Calculated properties

According to PBEsol, CdB2O4 [I4/m] has an E_f of -2.02 eV atom⁻¹.